First-principles data

crystal  symmetry  theory  remark  total spin moment [μB per formula unit]
rubidium chromium molybdenum sulfide (Rb2Cr3Mo3S6)  P-6, hexagonal  r²SCAN+rVV10  -  0.00
Sr4CaYCu4Co2O14  C2/m, monoclinic  r²SCAN+U  -  7.8
Co-Pd-Pt compound CoPd3Pt3  R3m, rhombohedral  DFT (PBEsol)  another spin order may be lower  3.01
strontium lanthanum carbide (SrLa2C6)  P21, monoclinic  DFT (r2SCAN)  -  0.00
titanium niobium nitride (Ti4NbN5)  R-3m, rhombohedral  DFT (r2SCAN)  -  0.00
MnP-type iridium monosilicide  -  vdW-DF3-opt2  -  0.00
Zn2GeS4  I-4, tetragonal  DFT (r2SCAN)  -  0.00
Zr11Te8  C2/m  r²SCAN+rVV10  -  0.00
Cd-Co compound Cd4Co  Ibam, orthorhombic  HSE12  another spin order may be lower  1.56
manganese platinum bismuth antimonide (Mn4Pt4BiSb3)  P-43m, cubic  AM05  another spin order may be lower  16.12
tantalum chromium phosphide (TaCrP)  P-62m, hexagonal  optB88-vdW  -  0.19
La-Rh-Fe-Bi compound La2Rh4FeBi3  P-4m2, tetragonal  r²SCAN+SOC  not the ground state  2.85
CrSnAsO6  P42nm  r²SCAN+U  -  0.00
silver chloride  Cmcm, orthorhombic  rev-vdW-DF2  -  0.00
calcium iron nickel carbide (Ca4FeNi2C5)  C2/m, monoclinic  DFT (PBEsol)  not the ground state  1.51
cesium thallium iron fluoride (Cs2TlFeF6)  Fm-3m, cubic  DFT (r2SCAN)  other calculations of this phase find no net moment  5.0